Within r²SCAN, In$_3$Zr$_5$ (space group Cmmm, orthorhombic) is found to have a mean Bader charge (Zr) of 0.63 e and a mean Bader charge (In) of -1.05 e. C$_2$H$_4$N$_2$S$_2$ (space group P2$_1$/c, monoclinic) (pressure: 3 GPa) was studied in r2SCAN+D3(BJ), where its lattice constant a equals 3.650 Å, its lattice constant b equals 7.407 Å, its lattice constant c equals 7.959 Å, its density equals 1.903 g/cm³, its mean distance to the nearest neighbour equals 1.179 Å and its shortest distance from N to its first shell of neighbours equals 1.033 Å. Within r²SCAN, Sn$_3$In$_5$AuPd$_3$ (space group Cm, monoclinic) is found to have a mean distance from the Pd site to its 8 nearest neighbours of 2.785 Å. Within r²SCAN, the (11$\bar{2}$0) facet of FeMnGe (space group P$\bar{3}$m1, trigonal) is found to have a work function of 4.5 eV. SnNi$_2$La$_2$ (space group P4/mbm, tetragonal) was studied in r²SCAN, where its bulk modulus equals 71 GPa. Holes in YTa3O9 (space group P21/m) was studied in HSE06 + SOC, where its Seebeck coefficient at 300 K (doping 1e+18 per cm³) equals 734 μV/K, its Seebeck coefficient at 300 K (doping 1e+19 per cm³) equals 536 μV/K, its Seebeck coefficient at 300 K (doping 1e+20 per cm³) equals 340 μV/K and its Seebeck coefficient at 300 K (doping 1e+21 per cm³) equals 153 μV/K. Within r²SCAN, Au$_2$Cu$_3$La$_3$ (space group Cmcm, orthorhombic) is found to have a states at the Fermi level per eV per atom of its element (La 5d) of 1.18, a states at the Fermi level per eV per atom of its element (La 4f) of 0.12, a states at the Fermi level per eV per atom of its element (Cu 3d) of 0.073 and a states at the Fermi level per eV per atom of its element (Au 5d) of 0.062. VRb$_2$Se$_3$ (space group C2/m, monoclinic) was studied in HSE, where its calculated least direct gap equals 2.26 eV. Al$_3$ZnPt$_4$Sr$_2$ (space group P$\bar{4}$m2, tetragonal) was studied in r²SCAN, where its field gradient Vzz (Sr) equals -1.55 ×10²¹ V/m², its field gradient's asymmetry (Sr) equals 0.68, its quadrupole coupling size (Sr) equals 11.4 MHz, its highest NQR line (Sr) equals 1.83 MHz, its field gradient Vzz (Zn) equals 3.42 ×10²¹ V/m² and its field gradient's asymmetry (Zn) equals 0.00. A Bi-on-Ca antisite in V$_4$Bi$_6$CaO$_{20}$ (space group P$\bar{1}$, triclinic) (in the growth environment that most promotes this defect) was studied in r2SCAN with HSE06 band edges (remark: further charges may be stable), where its formation energy with Fermi level in mid gap equals -0.82 eV. Ge_Si at the abrupt SiO$_2$/Si(110) interface (sheet concentration of 1.59×10¹⁴ atoms/cm²) was studied in r²SCAN (remark: an idealized interface; this method failed its lab check), where its segregation energy (from the interior of Si) equals -0.05 eV and its potential step from the dopant (rise of SiO2's bands against Si's) equals -0.02 eV. Zr4RuAlC2 (space group P-6m2) was studied in HSE12s, where its calculated band gap equals 0.0 eV. Ag$_4$PtPd$_5$ (space group P4/mmm, tetragonal) was studied in r²SCAN, where its net moment equals 0.1 μB/atom. Within HSE06 + SOC, CdMgGe$_2$As$_4$ (space group I$\bar{4}$, tetragonal) is found to have a undoped Seebeck coefficient (a, 600 K) of -652 μV/K, a undoped Seebeck coefficient (a, 900 K) of -427 μV/K, a undoped Seebeck coefficient (c, 600 K) of -557 μV/K and a undoped Seebeck coefficient (c, 900 K) of -374 μV/K. C$_8$H$_{11}$Cl$_3$CuN$_4$O$_3$ (space group P$\bar{1}$, triclinic) was studied in r2SCAN+rVV10, where its field gradient Vzz (Cu) equals -11.5 ×10²¹ V/m², its field gradient's asymmetry (Cu) equals 0.54, its quadrupole coupling size (Cu) equals 61.0 MHz and its highest NQR line (Cu) equals 32.0 MHz. Within r²SCAN, Hf3Au4 (space group I4/mmm) (remark: metallic, and in good metals electrons carry most of the heat) is found to have a bulk over shear modulus of 2.43, a longitudinal sound speed of 3.88 km/s, a transverse sound speed of 2.00 km/s, a mean sound speed of 2.24 km/s, a Debye temperature of 250 K and a minimum lattice thermal conductivity of 0.62 W/(m K).